Computed values

* GdYAs2 (R-3m): DFT-PBEsol cell volume (hexagonal axes, 12 atoms) 289.4 Å³
* LaW2Ge2C (P4/mmm): DFT-r2SCAN cell volume (Z = 1) 101.9 Å³, volume per atom 16.98 Å³
* Ca2Pd3Ga (R-3m): DFT-r2SCAN unit-cell volume (hexagonal axes) 337.3 Å³, number of formula units Z 3, volume per atom 18.74 Å³
* RuW3C2N2 (P3m1): DFT-HSE06 volume of the unit cell (8 atoms) 81.98 Å³, volume per atom 10.25 Å³
* Y3ThAs4 (Cmmm): r2SCAN+rVV10 volume of the conventional unit cell (Z = 2) 401.4 Å³
* Ag2HgSnSe2S2 (C2): r2SCAN+rVV10 unit cell volume (16 atoms) 411.7 Å³
* RhPb (Pm-3m): DFT-r2SCAN cell volume 37.44 Å³, number of atoms in the cell 2
* EuIrZn2 (Cmcm): DFT-r2SCAN unit cell volume 312.0 Å³, number of atoms in the cell 16
* LaGeNbSe5 (Pnma): r2SCAN+rVV10 unit cell volume (64 atoms) 1585 Å³, volume per atom 24.76 Å³
* Hg3ZnS2Te2 (P3m1): DFT-PBEsol unit cell volume (8 atoms) 226.1 Å³
* tetragonal SiS2 (I-42d): DFT-PBE unit cell volume (12 atoms) 277.0 Å³, volume per atom 23.09 Å³
* PtSbS (P213): PET-MAD-S 1.6 (machine-learned potential) conventional cell volume (Z = 4) 245.7 Å³
* Zn2SeTe (P3m1): Stillinger-Weber (force field) volume of the unit cell (4 atoms) 102.6 Å³
* LiZnGe (P63/mmc): OFR2 unit cell volume 93.48 Å³, number of atoms in the cell 6
* Rb2Sb2Fe2O7 (P-3m1): PBE+U unit cell volume 268.8 Å³, number of formula units Z 1
* InGaN2 (P2/m): r2SCAN0 conventional cell volume 129.2 Å³, number of formula units Z 3, volume per atom 10.77 Å³